Calculated properties

Formula & Space group & Functional & Result \\
\hline
hexagonal NbFeB$_{4}$ & P6/mmm & r2SCAN & average volume of niobium atoms by Bader partitioning 11.1 Å³; average volume of iron atoms by Bader partitioning 8.5 Å³; average volume of boron atoms by Bader partitioning 7.7 Å³ \\
CuRu3O12 & R3c & r2SCAN+U & average volume of copper atoms by Bader partitioning 9.2 Å³; average volume of ruthenium atoms by Bader partitioning 11.7 Å³; average volume of oxygen atoms by Bader partitioning 17.4 Å³ \\
monoclinic HfTa$_{6}$Mo$_{2}$ & C2/m & r2SCAN & average volume of hafnium atoms by Bader partitioning 15.1 Å³; average volume of tantalum atoms by Bader partitioning 17.9 Å³; average volume of molybdenum atoms by Bader partitioning 19.0 Å³ \\
tetragonal Co$_{2}$AgZn$_{9}$ & P4/mmm & r2SCAN & average volume of cobalt atoms by Bader partitioning 13.0 Å³; average volume of silver atoms by Bader partitioning 17.5 Å³; average volume of zinc atoms by Bader partitioning 13.0 Å³ \\